First-principles data

PET-OMat-S (machine-learned potential) run on B2 IrAl in Pm-3m, -1.5% uniaxial strain along [001] (remark: without LO-TO splitting) finished: highest-frequency Γ mode without LO–TO splitting = 283 1/cm
r2SCAN run on Ba2CaS3 in Immm, on the lattice of Ba2SrS3 (remark: without LO-TO splitting) finished: highest-frequency Γ mode without LO–TO splitting = 215 1/cm
PBEsol run on Na₂ThP₂ in P3̄m1 (remark: without LO-TO splitting) finished: highest-frequency Γ mode without LO–TO splitting = 259 1/cm
PBEsol run on ScInAl₂O₆ in Cm (remark: without LO-TO splitting) finished: highest-frequency Γ mode without LO–TO splitting = 782 1/cm
r2SCAN run on Li₂PbGeS₄ in I4̄2m, -1.2% uniaxial strain parallel to [001] (remark: without LO-TO splitting) finished: highest-frequency Γ mode without LO–TO splitting = 391 1/cm
HSE06 run on B1 ScS, ε = -2.25% along [001], all other strain components zero (remark: without LO-TO splitting) finished: highest-frequency Γ mode without LO–TO splitting = 377 1/cm
HISS run on Na4Au2PBi in Amm2 (remark: without LO-TO splitting) finished: highest-frequency Γ mode without LO–TO splitting = 324 1/cm
r2SCAN+rVV10 run on GeTeSe in C2/m (remark: without LO-TO splitting) finished: highest-frequency Γ mode without LO–TO splitting = 291 1/cm
LDA run on NiAgCu₂ in P2/m (remark: without LO-TO splitting) finished: highest-frequency Γ mode without LO–TO splitting = 294 1/cm
r2SCAN+rVV10 run on PdTeI₂ in P1̄ (remark: without LO-TO splitting) finished: highest-frequency Γ mode without LO–TO splitting = 205 1/cm
HSE06 run on CaPtN in P4₂/mmc, (110) in-plane biaxial strain of +4.5%, no out-of-plane cell relaxation (remark: without LO-TO splitting) finished: highest-frequency Γ mode without LO–TO splitting = 774 1/cm
r2SCAN run on B2 CoFe in Pm3̄m, -2% biaxial strain parallel to (111) (remark: without LO-TO splitting) finished: highest-frequency Γ mode without LO–TO splitting = 302 1/cm